Simulation summary

Formula & Symmetry & Functional & Calculated direct QP gap (G₀W₀+SOC) [eV] & Calculated G0W0+SOC direct–fundamental gap difference [eV] \\
\hline
Bi2MgO4 & C2/m & G0W0 from r2SCAN (with r2SCAN's spin-orbit coupling added) & 4.01 & 0.50 \\
tetragonal CdAl2SiAs4 & #121 & G0W0 from r2SCAN (with r2SCAN's spin-orbit coupling added) & 2.29 & 0.02 \\
rhombohedral K2TaNbO6 & #160 & G0W0 from r2SCAN (with r2SCAN's spin-orbit coupling added) & 4.02 & 0.00 \\
β-quartz GeO2 & - & G0W0 from r2SCAN (with r2SCAN's spin-orbit coupling added) & 6.88 & 0.07 \\